Simulation summary

According to PET-OMAD-S (machine-learned potential), Ta4NbV2 (Cmmm) has a volume of the unit cell (Z = 2) of 230.9 Å³.
At the r²SCAN level, tetragonal Hf4CoP (No. 124) shows a volume of the unit cell (Z = 2) of 213.7 Å³ and a volume per atom of 17.81 Å³.
At the WC level, tetragonal TaSbS5 (No. 107) shows a volume of the unit cell of 452.9 Å³ and a number of formula units Z of 2.
At the HSE level, orthorhombic Cu2CdSiTe4 (No. 39) shows a volume of the unit cell (Z = 4) of 907.7 Å³ and a volume per atom of 28.37 Å³.
At the r²SCAN+rVV10 level, rhombohedral Ba2CaLa5Ga12 (No. 166) shows a volume of the unit cell (hexagonal axes) of 1657 Å³ and a number of atoms in the cell of 60.
According to r²SCAN, tetragonal NiCu8 (No. 139) has a volume of the unit cell (18 atoms) of 203.3 Å³.
At the r²SCAN+U level, BaMnF4 (Cmc21) shows a volume of the unit cell (24 atoms) of 382.6 Å³.
According to GGA-PBEsol, tetragonal Au2InSn2Sb (No. 115) has a volume of the unit cell of 148.3 Å³ and a number of atoms in the cell of 6.